Computed values

Within r2SCAN meta-GGA, FeP3 (space group P-1, triclinic) is found to have a n(Fe 3d) per atom summed over filled states of 7.1, an occupied Fe 3d band center relative to the valence band maximum of -1.73 eV, a n(P 3p) per atom summed over filled states of 3.4 and an occupied P 3p band center relative to the valence band maximum of -4.47 eV.

Ag3Au2In2 (space group C2/m) was studied in r2SCAN meta-GGA, where its n(In 5p) per atom summed over filled states equals 2.3 and its mean energy of the filled indium 5p states measured from the Fermi level equals -3.95 eV.

Within r2SCAN meta-GGA, La2Cu2AsO2S (space group P4mm) is found to have a n(S 3p) per atom summed over filled states of 4.9 and a mean energy of the filled sulfur 3p states measured from the Fermi level of -3.83 eV.

Within r2SCAN meta-GGA, NaY2TaO6 (space group R3) is found to have a n(Y 4d) per atom summed over filled states of 1.2, an occupied Y 4d band center relative to the valence band maximum of -2.27 eV, a n(Ta 5d) per atom summed over filled states of 2.3, an occupied Ta 5d band center relative to the valence band maximum of -3.18 eV, a n(O 2p) per atom summed over filled states of 5.0 and an occupied O 2p band center relative to the valence band maximum of -1.64 eV.

Within r2SCAN meta-GGA, Y2Ni3Ga5 (space group Ibam) is found to have a n(Ga 4p) per atom summed over filled states of 2.3 and a mean energy of the filled gallium 4p states measured from the Fermi level of -3.21 eV.

USbAs (space group P4/nmm, tetragonal) was studied in r2SCAN meta-GGA, where its n(As 4s) per atom summed over filled states equals 1.5, its mean energy of the filled arsenic 4s states measured from the Fermi level equals -10.32 eV, its n(As 4p) per atom summed over filled states equals 3.5 and its mean energy of the filled arsenic 4p states measured from the Fermi level equals -2.35 eV.

Cu4Au5In (space group P4/mmm, tetragonal) was studied in r2SCAN meta-GGA, where its n(In 5p) per atom summed over filled states equals 2.4 and its mean energy of the filled indium 5p states measured from the Fermi level equals -4.40 eV.

Within r2SCAN+rVV10, CH5NTeZn (space group Pbca, orthorhombic) is found to have a n(C 2p) per atom summed over filled states of 3.1, an occupied C 2p band center relative to the valence band maximum of -6.27 eV, a n(Te 5s) per atom summed over filled states of 1.9, an occupied Te 5s band center relative to the valence band maximum of -10.22 eV, a n(Te 5p) per atom summed over filled states of 5.1 and an occupied Te 5p band center relative to the valence band maximum of -1.35 eV.